First-principles data

r²SCAN predicts that tetragonal TaRh₄In₃ (space group P4/mmm, No. 123) has an Im ε_inter at ħω = 3 eV of 12 and an Im ε_inter at ħω = 5 eV of 10.
r²SCAN predicts that rhombohedral LaYMg₂Au₄ (space group R-3m, No. 166) has an Im ε_inter at ħω = 3 eV of 9.0 and an Im ε_inter at ħω = 5 eV of 6.0.
r²SCAN gives hexagonal Hf₂InB (space group P6₃/mmc, No. 194) an Im ε_inter at ħω = 3 eV of 13 and an Im ε_inter at ħω = 5 eV of 8.6.
r²SCAN predicts that cubic TiVMoIr (space group F-43m, No. 216) has an Im ε_inter at ħω = 0.5 eV of 69, an Im ε_inter at ħω = 0.75 eV of 55, an Im ε_inter at ħω = 1 eV of 32, an Im ε_inter at ħω = 1.25 eV of 57, an Im ε_inter at ħω = 1.5 eV of 79 and an Im ε_inter at ħω = 2 eV of 32.
r²SCAN gives tetragonal YPt₇Sn₂P₂ (space group I4/mmm, No. 139) an Im ε_inter at ħω = 3 eV of 13 and an Im ε_inter at ħω = 5 eV of 7.0.
r²SCAN predicts that monoclinic BiSc₆Se₂S₃ (space group C2/m, No. 12) has an Im ε_inter at ħω = 3 eV of 6.5 and an Im ε_inter at ħω = 5 eV of 6.6.
r²SCAN predicts that monoclinic La₃CoGa (space group C2/m, No. 12) has an Im ε_inter at ħω = 3 eV of 15 and an Im ε_inter at ħω = 5 eV of 6.6.
r²SCAN gives BaCu2Al3 (space group Cmcm) an Im ε_inter at ħω = 3 eV of 18 and an Im ε_inter at ħω = 5 eV of 5.7.
r²SCAN+rVV10 predicts that BaLaAu2Sb2 (space group P63/mmc) has an Im ε_inter at ħω = 3 eV of 12 and an Im ε_inter at ħω = 5 eV of 9.0.
r²SCAN gives rhombohedral CaZr₄S₈ (space group R-3m, No. 166) an Im ε_inter at ħω = 3 eV of 5.4 and an Im ε_inter at ħω = 5 eV of 5.2.
r²SCAN predicts that tetragonal Mo₁₀Si₅P (space group I422, No. 97) has an Im ε_inter at ħω = 0.5 eV of 93, an Im ε_inter at ħω = 0.75 eV of 80, an Im ε_inter at ħω = 1 eV of 61, an Im ε_inter at ħω = 1.25 eV of 47, an Im ε_inter at ħω = 1.5 eV of 32 and an Im ε_inter at ħω = 2 eV of 22.
r²SCAN gives tetragonal V₂WFe (space group P4/mmm, No. 123) an Im ε_inter at ħω = 3 eV of 20 and an Im ε_inter at ħω = 5 eV of 14.